Compound; Space group; Functional; Remark; Pugh's ductility index (B/G); Longitudinal speed of sound [km s⁻¹]; Transverse acoustic velocity [km s⁻¹]; Average speed of sound [km s⁻¹]; Debye temperature [K]; Minimum lattice contribution to the thermal conductivity [W/m-K]
MgV6Ge6; P6/mmm, hexagonal; r2SCAN; metallic, and in good metals electrons carry most of the heat; 1.64; 6.38; 3.70; 4.10; 493; 1.2
Pd3Au3In2; Pmmm; r2SCAN; metallic, and in good metals electrons carry most of the heat; 4.35; 3.72; 1.56; 1.77; 205; 0.58
Sr3AlP3; Pnma, orthorhombic; r²SCAN+rVV10; -; 1.58; 5.02; 2.94; 3.26; 327; 0.69
Cs2SnS3; C2/m; r²SCAN+rVV10; -; 3.13; 2.57; 1.22; 1.37; 124; 0.26
BaCu2Te2Se6; P-1, triclinic; r²SCAN+rVV10; -; 1.95; 2.66; 1.47; 1.64; 162; 0.34
ZnIrTaO6; P42nm; r2SCAN; -; 2.41; 6.09; 3.15; 3.52; 470; 1.4
Zr4Co4Si7; I4/mmm, tetragonal; r2SCAN; metallic, and in good metals electrons carry most of the heat; 1.48; 7.52; 4.48; 4.96; 613; 1.6
HfRu3Al2; P4/mmm, tetragonal; r2SCAN; metallic, and in good metals electrons carry most of the heat; 2.02; 5.89; 3.22; 3.59; 438; 1.2